DFT results

Formula & Symmetry & Method & Remark & Result \\
\hline
rock-salt TaC & Fm-3m & r2SCAN+D3(BJ) & - & unit cell volume 88.04 Å³; number of atoms in the cell 8; volume per atom 11.00 Å³ \\
Ge$_{7}$Si$_{5}$ & P3m1 & GFN1-xTB (tight binding) & - & unit cell volume (Z = 1) 279.8 Å³ \\
zinc blende cadmium oxide & - & LDA & - & cell volume 126.8 Å³; number of atoms in the cell 8 \\
Cs2BeSi & Cmcm & PBEsol & - & conventional cell volume (16 atoms) 535.6 Å³ \\
zinc-blende GaP & F-43m & r²SCAN & - & unit-cell volume (8 atoms) 161.8 Å³ \\
AuCuIn2Te4 & I-42m & PBEsol & - & unit cell volume (Z = 2) 496.6 Å³ \\
SnAu$_{2}$Cd & Pm & SevenNet-l3i5 (machine-learned potential) & doubtful: it relaxed to a cell whose proportions differ from the given one's by over 8% & cell volume 89.25 Å³; number of atoms in the cell 4; volume per atom 22.31 Å³ \\
VCsP$_{2}$S$_{7}$ & C2 & r²SCAN & - & unit-cell volume (22 atoms) 574.9 Å³; volume per atom 26.13 Å³ \\
ZnHf & Pm-3m & r²SCAN & - & unit-cell volume (2 atoms) 35.26 Å³; volume per atom 17.63 Å³ \\
Co$_{2}$Cs$_{3}$O$_{5}$ & P2$_{1}$/m & r2SCAN+U & - & volume of the unit cell (Z = 2) 414.6 Å³; volume per atom 20.73 Å³ \\
AlLiNiSc & Imm2 & PBEsol & - & unit cell volume 114.4 Å³; number of atoms in the cell 8 \\
titanium dioxide & P3$_{2}$21 & rigid-ion Morse (force field) & - & cell volume (9 atoms) 172.7 Å³ \\
LuAsO$_{3}$ & R3m & HSE06 & - & unit cell volume (hexagonal axes, Z = 3) 250.3 Å³ \\
AuMgP & P3m1 & MACE-MPA-0 (machine-learned potential) & - & cell volume V (Z = 2) 123.2 Å³ \\
CuBa$_{2}$Te$_{3}$ & P-6 & PET-OMat-S (machine-learned potential) & - & volume of the conventional unit cell 298.1 Å³; number of atoms in the cell 6; volume per atom 49.68 Å³ \\
Cd$_{4}$HgS$_{5}$ & R3m & HSE06 & - & unit-cell volume (hexagonal axes) 767.4 Å³; number of formula units Z 3 \\